Crystal & Space group & Theory & Remark & Result \\
\hline
RbGeVCl$_6$ & No. 149 & GGA-PBEsol & another spin order may be lower & magnetic moment per formula unit 2.00 μB \\
HfVO$_4$ & No. 26 & LDA+U & another spin order may be lower & magnetic moment 1.00 μB per formula unit \\
Sr3PbNiO6 & R-3c & r2SCAN meta-GGA & the magnetic order is undecided & total spin moment per formula unit 2.00 μB \\
Sc2Mn2O7 & Fd-3m & PBE+U & - & magnetic moment 6.00 μB/formula unit \\
Y$_2$V$_4$Si$_3$C$_3$ & No. 15 & r2SCAN meta-GGA & - & magnetic moment 0.58 μB per formula unit \\
Fe2CuGe2 & Pmma & r2SCAN meta-GGA & - & total spin moment 0.00 μB per formula unit \\
GdPdAuIn & No. 216 & r2SCAN meta-GGA & - & total magnetization 7.27 μB per formula unit \\
NiAl$_2$ & No. 225 & r2SCAN meta-GGA & - & total spin moment per formula unit 0.00 μB \\
tetragonal Heusler FeRh$_2$Sn & - & GGA-PBEsol & - & magnetic moment 3.79 μB/formula unit \\
TlFeSe$_2$ & No. 12 & r2SCAN meta-GGA & - & total spin moment per formula unit 0.00 μB \\
Ba$_7$Cl$_2$F$_{12}$ & No. 174 & r2SCAN meta-GGA & - & net moment 0.00 μB/formula unit \\
CrVO4-type InPO4 & Cmcm & HSE06 hybrid DFT & - & magnetic moment 0.00 μB per formula unit \\
Na4Ni3TeO8 & R-3m & r2SCAN meta-GGA & the magnetic order is undecided & magnetic moment per formula unit 0.00 μB \\
RbLi3U4S12 & Im-3 & r2SCAN meta-GGA & - & magnetic moment 0.00 μB per formula unit \\
MnRh$_2$Zn$_6$ & No. 12 & r2SCAN meta-GGA & - & magnetic moment 0.00 μB/formula unit \\
CsSnF$_3$ & No. 161 & rev-vdW-DF2 & - & magnetic moment 0.00 μB per formula unit \\
Rb$_2$Mn$_2$Ge$_2$O$_7$ & No. 162 & PBE+U & - & net moment m per formula unit 0.00 μB \\
AgCuAsO$_4$ & No. 82 & GGA-PBEsol & other calculations of this phase find no net moment & total magnetic moment 0.89 μB per formula unit \\
ZrFeSi & No. 62 & r2SCAN meta-GGA & - & magnetic moment per formula unit 2.02 μB \\
Sc$_7$Pd$_3$H$_5$ & No. 186 & r2SCAN meta-GGA & the magnetic order is undecided & total magnetic moment 1.18 μB/formula unit \\
NaTi$_2$Cl$_6$ & No. 162 & rev-vdW-DF2 & the magnetic order is undecided & total magnetic moment 3.00 μB/formula unit \\
Hf$_2$GeSiTe$_2$ & No. 49 & r2SCAN meta-GGA & - & magnetic moment 0.00 μB per formula unit \\
Zr$_4$CoPd & No. 123 & WC & another spin order may be lower & total magnetic moment per formula unit 0.65 μB \\
CoNi$_5$Ti & No. 107 & r2SCAN meta-GGA & another spin order may be lower & net magnetic moment 5.56 μB/formula unit \\
LaPuBr$_6$ & No. 147 & PBEsol+SOC & another spin order may be lower & net moment 4.67 μB/formula unit \\
K$_2$Tl$_2$Bi & No. 64 & GGA-PBE & - & magnetic moment 0.00 μB per formula unit \\
CrMn3P4 & Pm & r2SCAN meta-GGA & - & total spin moment 0.00 μB per formula unit \\
Fe$_7$Pt$_2$Pd$_5$ & No. 123 & DFT-LDA & another spin order may be lower & total spin moment 21.95 μB/formula unit \\
TiVO$_3$ & No. 161 & DFT-LDA & not the ground state & net moment m per formula unit 1.85 μB \\
ZnHfO$_3$ & No. 167 & PBE0 & - & total spin moment 0.00 μB/formula unit \\
Hf$_4$CoPd & No. 123 & r2SCAN meta-GGA & another spin order may be lower & magnetic moment 0.59 μB per formula unit \\
MnFe5PtPd & Amm2 & r2SCAN meta-GGA & another spin order may be lower & net magnetic moment 18.86 μB/formula unit \\